Simulation summary

monoclinic Bi4As3S in Pm, no. 6 / r2SCAN+rVV10 / plasma frequency: 4.54 eV / √⟨v_F²⟩: 7.75 ×10⁵ m/s / ρ0λ product: 20.0 ×10⁻¹⁶ Ω m² / plasma frequency along the direction where it is lowest: 3.33 eV / maximum plasma energy ħω_p: 5.88 eV / resistivity scaling figure of merit ρλ for the best axis: 13.4 ×10⁻¹⁶ Ω m²
orthorhombic CdPdCa(001) slab in Pnma, no. 62, d_slab = 8.4 Å / hybrid DFT (HSE06) / E_vac − EF: 2.9 eV
Fm-3m BaO(100) on P-3m1 Sm2O2S(0001), fit 3 / r2SCAN+rVV10 / work of separation W_sep: 0.593 J/m2 / minimum interfacial distance: 2.19 angstrom / dipole potential step across the interface: -1.15 eV
tetragonal GaZnCa2 in P4/mmm, no. 123 / DFT (r2SCAN) / cell volume per atom: 24 Å³/atom
rhombohedral tricalcium tungstate in R-3, no. 148, H interstitial (H_{i}) / r2SCAN with HSE06 band edges / emission FWHM at room temperature for hole capture in charge state 0: 0.71 eV
rhombohedral ordered Cd0.5Zn0.5Se0.5S0.5 in R3m, no. 160 / DFT (r2SCAN) / square root of the c-axis mean-square displacement (MSD) of Cd at 298 K: 0.127 angstrom / √⟨u_⊥c²⟩ of Cd at 298 K: 0.144 angstrom / square root of the c-axis mean-square displacement (MSD) of Zn at 298 K: 0.118 angstrom / √⟨u_⊥c²⟩ of Zn at 298 K: 0.122 angstrom / square root of the c-axis mean-square displacement (MSD) of Se at 298 K: 0.107 angstrom / √⟨u_⊥c²⟩ of Se at 298 K: 0.127 angstrom
hexagonal ZnAuHf4N2 in P-6m2, no. 187 / DFT (r2SCAN) / free-carrier plasma energy without interband screening: 3.83 eV / unscreened plasma energy (minimum over polarisation directions): 1.42 eV / lowest volume plasmon energy Ep: 15.46 eV / plasmonic figure of merit −ε′/ε″ at 633 nm: 0.11 / solar absorptance of an opaque sample: 44 % / T_vis of a 10 nm film: 29 %
orthorhombic K3OCl in Pnma, no. 62 / DFT (r2SCAN) / calculated VBM–CBM gap: 1.5 eV
orthorhombic Mg6SrBa5 in Immm, no. 71 / DFT (r2SCAN) / ΔEf: 0.0 eV per atom
tetragonal Ru5Zr2ScB2 in P4/mbm, no. 127, 99Ru Mössbauer spectroscopy / DFT (r2SCAN) / ⟨δ⟩ relative to Ru metal: -0.17 mm/s
CaV2O5 in Cmcm / r2SCAN+U / critical temperature for antiferromagnetic order: 6.8 K / mean-field transition temperature TMF: 53 K / Curie-Weiss temperature θCW: 0.46 K
orthorhombic Sn2IF3 in C222_1, no. 20 / DFT (r2SCAN) / average Bader volume of Sn: 23.7 Å3 / average Bader volume of I: 47.1 Å3 / average Bader volume of F: 14.9 Å3
tetragonal ordered TiIrCuGa0.5Al0.5 in P-4m2, no. 115 / DFT (r2SCAN) / bulk modulus: 195 GPa
trigonal NbMn2Sr3O9 in P-3m1, no. 164 / r2SCAN+U / maximum spin moment within an atomic sphere: 2.98 μB
CaAgZn in C2/m / DFT (r2SCAN) / shear elastic modulus: 17.5 GPa / Young's modulus (Y): 47.3 GPa / Poisson ratio (ν): 0.35 / density: 5.41 g cm⁻³ / bulk modulus (K): 52.2 GPa / universal anisotropy: 0.49
Sr2Ni3PtSn4 in P-4m2 / DFT (r2SCAN) / plasma frequency: 4.46 eV / √⟨v_F²⟩: 5.70 ×10⁵ m/s / ρ0λ product: 14.4 ×10⁻¹⁶ Ω m² / plasma frequency along the direction where it is lowest: 3.12 eV / maximum plasma energy ħω_p: 5.00 eV / resistivity scaling figure of merit ρλ for the best axis: 11.1 ×10⁻¹⁶ Ω m²
orthorhombic Cu2InSb in Pmmm, no. 47 / hybrid DFT (HSE06) / calculated VBM–CBM gap: 0.0 eV
CaPd2F8 in C2/m / r2SCAN shifted to the HSE06 gap / refractive index along a* (λ = 589 nm): 1.75 / refractive index along the b axis at 589 nm: 1.78 / refractive index along the c axis at 589 nm: 2.47
rhombohedral ScAg3Sb2S6 in R3, no. 146 / r2SCAN+rVV10 / cell volume per atom: 25 Å³/atom
PtAu2Zn2 in Cmmm / DFT (r2SCAN) / abs. cross section per particle volume (small sphere in water, 400–700 nm): 22 μm²/μm³ / abs. cross section per particle volume (small sphere in water, 700–1350 nm): 4.2 μm²/μm³
rhombohedral TeSe2 in R-3m, no. 166, holes / r2SCAN + spin-orbit coupling (remark: The undoped crystal's own electrons and holes change the coefficient by 10 μV/K or more up to 10¹⁹ per cm³ at 300 K, up to 10²⁰ at 600 K and up to 10²⁰ at 900 K, and the second set's often at heavier doping and lower temperature too. Those values, of which some even have their sign reversed, hang on the gap, and on giving electrons and holes the same relaxation time. r2SCAN usually makes a gap too narrow. HSE06 gives these bands a gap of 0.25 eV) / S (900 K, doping 1e+18 cm⁻³): 3 μV/K / S (900 K, doping 1e+19 cm⁻³): 45 μV/K / S (900 K, doping 1e+20 cm⁻³): 281 μV/K / S (900 K, doping 1e+21 cm⁻³): 202 μV/K
tetragonal Be2Na4K2O5 in P4_2/mnm, no. 136 / DFT (r2SCAN) / average on-site force constant of K: 55 N/m / average on-site force constant of Na: 69 N/m / average on-site force constant of Be: 305 N/m / average on-site force constant of O: 184 N/m
In7GaAs4Sb4 in Pm, P substituting for As (site 4 of 4), 1 in 8 / DFT (PBEsol) / substitutional energy: 0.0 eV
rhombohedral TiHf2Se6 in R-3, no. 148, (0001) in-plane biaxial strain of +3% / r2SCAN+D3(BJ) / strain perpendicular to the (0001) plane: -1.479 %